Calculated properties

Compound	Space group	Functional	Result
Zr6O3N	R3	PBEsol	unit cell volume (hexagonal axes, Z = 3) 421.6 Å³
magnesium platinum silicide MgPt<sub>6</sub>Si	P4/mmm	LDA	unit-cell volume 115.5 Å³; number of formula units Z 1; volume per atom 14.44 Å³
barium hafnium oxide BaHf<sub>3</sub>O<sub>6</sub>	R3m	MACE-MPA-0 (machine-learned potential)	conventional cell volume (hexagonal axes) 411.5 Å³; number of formula units Z 3; volume per atom 13.72 Å³
intermetallic Pd<sub>3</sub>Al	Pm-3m	PBEsol	unit-cell volume 57.16 Å³; number of atoms in the cell 4; volume per atom 14.29 Å³
C<sub>4</sub>H<sub>10</sub>S	P1	r2SCAN+D3(BJ)	unit cell volume (Z = 2) 265.0 Å³; volume per atom 8.832 Å³
lead germanide PbGe<sub>3</sub>	R-3m	MACE-MPA-0 (machine-learned potential)	volume of the conventional unit cell (hexagonal axes, 24 atoms) 664.7 Å³
Cs2Zr3O7	P-421m	r2SCAN+rVV10	unit cell volume 538.8 Å³; number of atoms in the cell 24; volume per atom 22.45 Å³
BeAl2SeS3	Imm2	PBE	cell volume (Z = 4) 488.6 Å³
Pm5Ag3	P4/mmm	r2SCAN	unit-cell volume 224.6 Å³; number of atoms in the cell 8; volume per atom 28.07 Å³
vanadium gallium silicide V<sub>4</sub>GaSi	P4/mmm	MS-PBEl	volume of the unit cell (6 atoms) 80.19 Å³; volume per atom 13.36 Å³
palladium arsenide Pd<sub>5</sub>As<sub>3</sub>	Pmm2	r2SCAN+rVV10	cell volume V (16 atoms) 260.0 Å³
BiMn2O5	Pbam	r2SCAN	unit cell volume (32 atoms) 369.9 Å³
intermetallic YPtSn	F-43m	PBEsol	volume of the unit cell 283.1 Å³; number of formula units Z 4
Rh<sub>4</sub>GeSbAs<sub>2</sub>	Pm	r2SCAN+rVV10	volume of the unit cell (Z = 1) 128.6 Å³
barium palladium germanide BaPdGe<sub>2</sub>	R-3m	PET-OMAD-S (machine-learned potential)	unit cell volume (hexagonal axes, Z = 3) 277.4 Å³; volume per atom 23.11 Å³
YCoGa5	P4/mmm	PBE	unit cell volume 122.2 Å³; number of atoms in the cell 7